Calculated properties

Task: estimate the r²SCAN result for orthorhombic Rh<sub>3</sub>In<sub>2</sub>Ga (space group #65).
Answer: mean Bader charge on rhodium atoms -0.67 e, mean Bader charge on indium atoms 0.69 e and mean Bader charge on gallium atoms 0.62 e

Task: estimate the r2SCAN+rVV10 result for tetragonal LaTe<sub>2</sub>O<sub>5</sub>Br (space group #139).
Answer: mean Bader charge on lanthanum atoms 2.22 e, mean Bader charge on tellurium atoms 2.37 e, mean Bader charge on bromine atoms -0.66 e and mean Bader charge on oxygen atoms -1.26 e